DFT results

r²SCAN predicts that antiperovskite Mn3NiN (Pm-3m, cubic) has a formation enthalpy of -0.36 eV/atom.

r²SCAN predicts that SmCoSi (P4/nmm, tetragonal) (nonmagnetic calculation) has a formation enthalpy of -0.67 eV/atom.

r²SCAN predicts that Sc2PtAu (Fm-3m, cubic) has a formation enthalpy of -1.07 eV/atom.

r2SCAN+U gives V3(PO4)2 (C2/m, monoclinic) a formation enthalpy of -2.45 eV/atom.

r²SCAN predicts that Ba2MgPtAu (P4/nmm) has a formation enthalpy of -0.71 eV/atom.

r²SCAN gives BeCu2GeTe3Se (P1, triclinic) a formation enthalpy of -0.26 eV/atom.

WC gives ordered Sn0.25Ge0.375Si0.375 (Amm2, orthorhombic) (remark: doubtful: it includes the strain energy of another functional's geometry) a formation enthalpy of 0.10 eV/atom.

WC predicts that Ca3PbSe4 (Imma, orthorhombic) (remark: doubtful: it includes the strain energy of another functional's geometry) has a formation enthalpy of -1.76 eV/atom.

r²SCAN gives Cu2RuO4 (P-1, triclinic) a formation enthalpy of -0.75 eV/atom.

r²SCAN gives PtTi6N4 (Cmcm, orthorhombic) a formation enthalpy of -1.66 eV/atom.

r2SCAN+rVV10 predicts that NaLiHgSe2 (C2/m) has a formation enthalpy of -0.89 eV/atom.

r2SCAN+rVV10 gives BaLaInS4 (P21/m) a formation enthalpy of -1.86 eV/atom.